DFT results

We ran r²SCAN on chalcopyrite CuAlS2 (No. 122) and found that its E_f is -0.97 eV/atom.
When holes in PaCl5 (C2/c) is calculated with HSE06 with spin–orbit coupling, the Seebeck coefficient (1e+18 cm⁻³ doping, 900 K) is 776 μV K⁻¹, the Seebeck coefficient (1e+19 cm⁻³ doping, 900 K) is 578 μV K⁻¹, the Seebeck coefficient (1e+20 cm⁻³ doping, 900 K) is 381 μV K⁻¹ and the Seebeck coefficient (1e+21 cm⁻³ doping, 900 K) is 193 μV K⁻¹.